Calculated properties

Calculations on AlCrF6 [R-3] with r2SCAN+U and HSE06 yield a static dielectric constant κ of 5.0.

Calculations on sodium barium strontium arsenide (Na₄BaSr₃As₄) [No. 215] with r²SCAN yield a static dielectric constant κ of 9.7.

Calculations on Cs₂Rb₂Mg₄Sb₃As [No. 107] with GGA-PBEsol (remark: doubtful) yield a static dielectric constant κ of 12.7.

Calculations on La2ZnNiO6 [C2/m] with r2SCAN+U yield a static dielectric constant κ of 25.5.